K2NiVS4 (Fddd) / DFT (r2SCAN) / Curie–Weiss θ -0.67 K
Fe6Ga5 (C2/m) / r2SCAN+DMFT at 600 K with a fixed double counting, paramagnetic, with an assumed rate for phonons / paramagnetic ρ_DMFT(600 K) 172 μΩ cm / paramagnetic DMFT Seebeck coefficient at 600 K -5 μV K⁻¹
MgAg2SiTe4 (#121) / r2SCAN+SOC (remark: The undoped crystal's own electrons and holes change the coefficient by 10 μV/K or more up to 10¹⁸ per cm³ at 900 K, and the second set's often at heavier doping and lower temperature too. Those values hang on the gap, and on giving electrons and holes the same relaxation time. r2SCAN usually makes a gap too narrow. HSE06 gives these bands a gap of 1.22 eV) / Seebeck coefficient at zero doping and 600 K with 1/τ(E) ∝ DOS(E) -581 μV K⁻¹ / Seebeck coefficient at zero doping and 900 K with 1/τ(E) ∝ DOS(E) -353 μV K⁻¹
samarium(III) arsenate (#88) / DFT (r2SCAN) / bulk modulus K 155 GPa
Ba2BiTaS6 (barium bismuth tantalum sulfide) (#12) / r2SCAN+rVV10 shifted to the HSE06 gap / computed absorption onset relative to the band gap 0.17 eV / direct optical absorption onset E_onset at 10 μm⁻¹ 1.88 eV / linear absorption coefficient (direct transitions, 589 nm) 24 per μm / ideal solar cell efficiency η (thickness L = 0.5 μm, direct absorption) 25.4 %
V4O9 (vanadium oxide) (#12) / r2SCAN+U shifted to the HSE06 gap / refractive index extrapolated to infinite wavelength 2.16 / electronic dielectric constant 4.66 / refractive index n (λ = 589 nm) 2.28 / double refraction at long wavelengths 0.063 / birefringence at 589 nm 0.064 / direct optical absorption onset E_onset at 1 μm⁻¹ 2.63 eV
ErBi2O4Cl (P4/mmm), Sn on Bi's site / r2SCAN with HSE06 band edges / no. of unpaired electrons for defect charge +1 0.00 / no. of unpaired electrons for defect charge 0 1 / no. of unpaired electrons for defect charge -1 0.00
D03 GaFe3, under +6.75% shear between [001] and [110] / PBEsol+DMFT / largest screened d-shell local moment in the paramagnetic phase 2.339 μB / largest instantaneous d-electron local moment 2.622 μB